{"formula": "In5P2As2Sb", "sg": "R3m", "xc": "DFT (PBEsol)", "compression modulus [GPa]": 56}